With vdW-DF3-opt1, we obtain for D024 TiPt₃ [P6₃/mmc, No. 194] a near-Fermi-level density of states (DOS, window half-width ≈ 0.4 eV) of 0.563 states/eV per atom.
Calculations on BaZnMnSe₃ [Cmcm, No. 63] with r2SCAN+rVV10 yield an isochoric specific heat capacity (298 K) of 0.292 kJ/(kg K).
With DFT (r2SCAN), we obtain for Sr₂Mg₃Pd₂ [C2/m, No. 12] (remark: metallic, and in good metals electrons carry most of the heat) a Wiedemann–Franz electronic thermal conductivity at room temperature of 43 W/mK, a Pugh's ratio B/G of 2.09, a speed of sound (longitudinal) of 3.97 km s⁻¹, a shear-wave speed cs of 2.15 km s⁻¹, an average speed of sound of 2.39 km s⁻¹, a Debye temp. of 243 K and a glass limit of κ_lat of 0.53 W/mK.
Calculations on the point defect v_P in CuAu-ordered Ga₂AsP with DD-RSH-CAM (remark: further charges may be stable) yield a (2−/3−) defect level above the top of the valence band of 1.85 eV and a (2−/3−) defect level below the bottom of the conduction band of 0.05 eV.